compound; space group; functional; elastic constant (C11) [GPa]; elastic constant (C12) [GPa]; elastic constant (C13) [GPa]; elastic constant (C33) [GPa]; elastic constant (C44) [GPa]; elastic constant (C14) [GPa]
rhombohedral Pt2Ag3; R-3m, No. 166; r2SCAN; 282; 123; 108; 246; 31.9; -14.6